When PbNa2GeCl6 (R3) is calculated with PBEsol, the hole mass (harmonic mean over directions) is 0.670 m_e, the shear modulus (Hill average) is 6.13 GPa, the Young's modulus (Hill average) is 16.54 GPa, the elastic constant C11 is 24.74 GPa and the elastic constant C12 is 15.54 GPa. We ran r2SCAN+rVV10 on Bi2Pd2La (P21/m) and found that its states at the Fermi level is 0.46 per eV per atom.